Computed values

CrRh3 (space group Pm-3m, no. 221); SevenNet-0 (machine-learned potential); cell volume V: 55.28 Å³; number of atoms in the cell: 4
SnO2 (space group P3121, no. 152); GGA-PBEsol; volume of the conventional unit cell (9 atoms): 148.0 Å³
MgGeO2 (space group Pm, no. 6); rev-vdW-DF2; volume of the unit cell: 116.6 Å³; number of formula units Z: 2
In3Ga4 (space group I4/mmm, no. 139); r²SCAN; unit cell volume (Z = 2): 301.8 Å³; volume per atom: 21.56 Å³
ThUO4 (space group P4/mmm); r²SCAN; volume of the conventional unit cell (Z = 1): 84.96 Å³; volume per atom: 14.16 Å³
InGa2SbAs4 (space group Pmm2, no. 25); MACE-MPA-0 (machine-learned potential); unit cell volume: 221.9 Å³; number of formula units Z: 1; volume per atom: 27.74 Å³
ScInGa2O6 (space group R3); GGA-PBEsol; unit-cell volume (hexagonal axes, 30 atoms): 325.4 Å³; volume per atom: 10.85 Å³
TlKMnF4 (space group I4mm, no. 107); PBEsol+U; volume of the conventional unit cell (14 atoms): 235.6 Å³
Lu2Cu3AlS6 (space group P31m, no. 157); r²SCAN; cell volume V (12 atoms): 230.3 Å³
NaCuTe (space group P4/nmm, no. 129); GGA-PBEsol; volume of the unit cell: 132.2 Å³; number of atoms in the cell: 6
VMn2Co3Ge2P (space group Amm2, no. 38); r²SCAN; volume of the conventional unit cell: 225.7 Å³; number of atoms in the cell: 18; volume per atom: 12.54 Å³
Zr6CuGa (space group Pm-3, no. 200); r²SCAN; volume of the conventional unit cell: 162.7 Å³; number of atoms in the cell: 8; volume per atom: 20.34 Å³
TiRhAs (space group F-43m, no. 216); r²SCAN; volume of the conventional unit cell: 201.2 Å³; number of atoms in the cell: 12
ordered ScTa0.75Nb0.25O4 (space group C2, no. 5); GGA-PBEsol; cell volume: 556.2 Å³; number of atoms in the cell: 48
defect stannite ZnGa2Se4 (space group I-42m); r²SCAN; unit cell volume: 336.7 Å³; number of atoms in the cell: 14
Be2HgZnSe4 (space group Cm, no. 8); r²SCAN; volume of the unit cell: 342.3 Å³; number of formula units Z: 2; volume per atom: 21.39 Å³
Ba15FeP48 (space group P1, no. 1); r2SCAN+rVV10; unit cell volume (64 atoms): 1582 Å³
LiCo2P2 (space group I4/mmm, no. 139); r2SCAN+rVV10; unit cell volume: 121.4 Å³; number of atoms in the cell: 10
HfMo2TiO8 (space group P2/m, no. 10); SevenNet-l3i5 (machine-learned potential); cell volume V: 142.8 Å³; number of formula units Z: 1
LiSrCaZnPN4 (space group P21, no. 4); r²SCAN; cell volume V (18 atoms): 239.6 Å³
Sb2O2BrI (space group P4mm); DFT-LDA; volume of the conventional unit cell (6 atoms): 122.5 Å³
ordered InGaTe2.5Se0.5 (space group Cm, no. 8); rVV10; unit-cell volume (20 atoms): 647.6 Å³
InGaTe2 (space group I4/mcm); HSE06+D3; unit-cell volume: 442.1 Å³; number of formula units Z: 4
Rb2CaCdF6 (space group Fm-3m, no. 225); SevenNet-l3i5+D3(BJ) (machine-learned potential); conventional cell volume: 717.8 Å³; number of formula units Z: 4